Simulation summary

compound  symmetry  case  theory  remark  barrier to splitting gaseous H2O in r2SCAN [eV]
Ga3Ni2Sr3  Cmcm  (010) facet  r2SCAN meta-GGA  on (010), with the saddle 0.87 eV below the gas  0.00